Calculated properties

formula & symmetry & system & theory & remark & result \\
\hline
w-aluminum nitride & - & nitrogen–sulfur defect pair (N$_\text{i}$–S$_\text{N}$) & PBE0 & the host may rearrange around S_N–N_i(+2) & (2+/+) defect level above the top of the valence band 1.75 eV \\
orthorhombic Sr$_3$WN$_4$ & Pmn2$_1$ & nitrogen-on-tungsten antisite defect & r2SCAN with HSE06 band edges & - & (2+/+) defect level above the top of the valence band 1.52 eV; (2+/+) defect level below the bottom of the conduction band 1.61 eV; (+/−) defect level above the top of the valence band 1.86 eV; (+/−) defect level below the bottom of the conduction band 1.26 eV \\